Simulation summary

With r2SCAN+U+rVV10, we obtain for monoclinic CeMn2I8 [C2/m, monoclinic] a separation of the two highest valence bands in the VBM spin channel of 0.00 eV.
With r2SCAN with HSE06 band edges, we obtain for V$_{\mathrm{Ca}}$ in nordenskiöldine (CaSnB$_{2}$O$_{6}$) (under the most favorable growth conditions for the defect) a defect formation energy E^f for a mid-gap Fermi level of 2.28 eV.